We ran r²SCAN on W3VTa [No. 63] and found that its bare plasma frequency ω_pl is 6.41 eV, its root-mean-square Fermi velocity is 7.11 ×10⁵ m/s, its ρ_0λ product is 9.44 ×10⁻¹⁶ Ω m², its plasma frequency along the direction where it is lowest is 5.45 eV, its maximum plasma frequency is 7.14 eV and its resistivity × MFP along the best axis is 7.75 ×10⁻¹⁶ Ω m².
We ran r²SCAN on Zn4MgLa3 [No. 166] and found that its bare plasma frequency ω_pl is 3.13 eV, its root-mean-square Fermi velocity is 3.75 ×10⁵ m/s, its ρ_0λ product is 19.8 ×10⁻¹⁶ Ω m², its plasma frequency along the direction where it is lowest is 2.95 eV, its maximum plasma frequency is 3.45 eV and its resistivity × MFP along the best axis is 16.5 ×10⁻¹⁶ Ω m².
When a Cl dopant on a F site (Cl_F) (site 3 of 3) in CuCs3F6 [No. 2] (1/18 substitution) is calculated with PBEsol, the substitution energy is 1.66 eV.
When W2CuYO8 [No. 2] is calculated with r²SCAN, the position of the strongest infrared absorption band is 794 cm-1, the IR intensity of the most intense mode is 2738 km/mol, the combined IR intensity of all vibrational modes is 11313 km/mol and the maximum polar-mode LO frequency ω_LO is 917 cm-1.
We ran r²SCAN on Ti5ZnN6 [No. 12] and found that its interband contribution to ε_2 at 0.5 eV is 25, its interband contribution to ε_2 at 0.75 eV is 38, its interband contribution to ε_2 at 1 eV is 36, its interband contribution to ε_2 at 1.25 eV is 13, its interband contribution to ε_2 at 1.5 eV is 6.4 and its interband contribution to ε_2 at 2 eV is 2.9.
We ran r2SCAN+SOC on mobile electrons in Ta3LaSr2O11 [No. 71] and found that its highest power factor normalised by the relaxation time at 300 K is 11 ×10¹⁰ W/(m K² s), its highest power factor normalised by the relaxation time at 600 K is 23 ×10¹⁰ W/(m K² s) and its highest power factor normalised by the relaxation time at 900 K is 35 ×10¹⁰ W/(m K² s).
When ZnPt2Fe [No. 123] is calculated with r²SCAN, the formation energy from the elements is -0.48 eV/atom.
When Ga2AuCl8 [No. 12] is calculated with r2SCAN+rVV10, the m_e* (DOS) is 17 m₀, the 300 K effective density of conduction-band states N_C is 1.8e+21 per cm³, the splitting between the lowest CB and the next like-spin CB is 2.46 eV, the valence-band hole effective mass is 31 m₀, the hole DOS effective mass is 13 m₀ and the effective valence band density of states (300 K) is 1.1e+21 per cm³.
We ran r²SCAN on PtCu2Ho2Ba3O10 [No. 12] (at a temperature of 600 K) and found that its κ_lat is 2.0 W m-1 K-1, its isotopically pure lattice thermal conductivity is 2.0 W m-1 K-1, its lattice thermal conductivity κ_L for 100 nm grains is 1.7 W m-1 K-1, its lattice component of thermal diffusivity is 0.74 mm²/s, its isochoric heat capacity per unit volume is 2.76 MJ/(m³ K) and its heat-capacity-weighted phonon–phonon linewidth in per cent of frequency is 4.8.
When La7Pd2Ag2 [Imm2] is calculated with r²SCAN, the magnetization M is 0.00 μ_B/atom.
When CsMnS3C3N3 [No. 14] is calculated with r²SCAN, the B/G ratio is 2.23, the longitudinal sound velocity is 2.99 km/s, the sound velocity v_T (shear mode) is 1.59 km/s, the Debye velocity is 1.77 km/s, the Debye temperature (Θ_D) is 187 K and the κ_min is 0.43 W m-1 K-1.
We ran r²SCAN on Al3InO6 [No. 33] and found that its rigidity modulus is 77 GPa and its Young's modulus is 200 GPa.
We ran r²SCAN on Ti8N5 [No. 115] and found that its calculated bandgap energy is 0.00 eV.
When Ru2Te3Se [Pm] is calculated with r2SCAN+rVV10, the single-crystal elastic constant C44 is 55.3 GPa, the single-crystal elastic constant C55 is 24.4 GPa, the single-crystal elastic constant C66 is 22.4 GPa, the single-crystal elastic constant C15 is -3.9 GPa, the single-crystal elastic constant C25 is 11.4 GPa and the single-crystal elastic constant C35 is -13.2 GPa.
We ran r²SCAN on SrLaMg2Co [P4/mmm] and found that its bare plasma frequency ω_pl is 3.02 eV, its root-mean-square Fermi velocity is 4.35 ×10⁵ m/s, its ρ_0λ product is 25.1 ×10⁻¹⁶ Ω m², its plasma frequency along the direction where it is lowest is 2.46 eV, its maximum plasma frequency is 3.90 eV and its resistivity × MFP along the best axis is 15.3 ×10⁻¹⁶ Ω m².
We ran r2SCAN+rVV10 on Bi3LaSe6 [No. 11] and found that its rigidity modulus is 16.7 GPa, its Young's modulus is 44.1 GPa, its Poisson's ratio σ is 0.32, its density ρ is 7.04 g/cc, its bulk modulus (K) is 39.2 GPa and its universal anisotropy index A^U is 1.1.